| compound | space group | case | method | remark | result |
|---|---|---|---|---|---|
| monoclinic Ho2NBrCl2 | C2/m | - | r2SCAN+rVV10 shifted to the HSE06 gap | 4f levels left out | direct-transition absorption onset at α = 1 × 10⁴ cm⁻¹ 3.62 eV; theoretical absorption onset relative to the band gap 0.77 eV; direct-transition absorption onset at α = 10 × 10⁴ cm⁻¹ 4.45 eV; α at 589 nm (direct transitions only) 0.00 per μm; theoretical maximum power conversion efficiency of a 0.5 μm thick solar cell from direct absorption 0.6 % |
| orthorhombic NbCuCs2S4 | Fddd | - | r2SCAN+rVV10 | - | cesium 5p occupation number per atom 6.0; centre of gravity of the occupied Cs 5p states with respect to the top of the valence band -7.98 eV; copper 3d occupation number per atom 9.6; centre of gravity of the occupied Cu 3d states with respect to the top of the valence band -1.80 eV; niobium 4d occupation number per atom 4.0; sulfur 3p occupation number per atom 4.8 |
| monoclinic IrLa4Te2Se | P2/m | - | r2SCAN+rVV10 | - | CIELAB lightness L* 61; redness (a*) -3; CIELAB yellow-blue coordinate b* -9; chroma in the CIE L*a*b* colour space 10 |
| triclinic Cu3AgF7 | P-1 | - | r²SCAN | - | modulus of rigidity (G) 21.4 GPa; Young's modulus E 55.8 GPa; Poisson coefficient 0.30; theoretical density 5.14 g/cm^3; bulk modulus 35.0 GPa; AU 2.8 |
| monoclinic ZnCuGe2O6 | C2/c | - | r2SCAN+U | - | atomic volume 11 Å³/atom |
| baddeleyite-type HfO2 | - | La–S defect pair (La(Hf)–S(O)) | PBE0 | the host may rearrange around La_Hf–S_O(+3); a level of La_Hf–S_O may be missing | (+3/+1) charge transition level above the VBM 2.08 eV |
| tetragonal GdNaO2 | I41/amd | for T = 300 K | r²SCAN | - | heat-carrier mean free path (median) 66 nm; thermal-conductivity-weighted median phonon group velocity 2.9 km s⁻¹; median phonon lifetime (heat-carrying modes) 30 ps |
| trigonal Bi2Ca2O7 (10-11) surface | P3121 | - | r²SCAN | may be polar | surface energy γ 1.0 J m⁻² |
| tetragonal Al4Ta2Ti | I4/mmm | - | r²SCAN | doubtful | ρph(300 K) in the ab plane 53.90 micro-ohm cm; phonon-limited electrical resistivity ρc at 300 K 44.27 micro-ohm cm; λep 0.179; electronic mean free path at T = 300 K 10.05 nm |
| IrPd2 | I4/mmm | on the lattice of CoPd2 | WC | - | average DOS within approximately ±0.2 eV of the Fermi level 1.573 states/eV per atom; ⟨vF⟩ 3.583 10⁵ m/s |
| hexagonal VTi6Te2 | P-62m | - | r²SCAN | - | N(EF) 0.59 per eV per atom |
| monoclinic BaVO(H2PO4)(PO4)·H2O | P21/c | - | r2SCAN+U | - | electron effective mass m* 35.00 m₀ |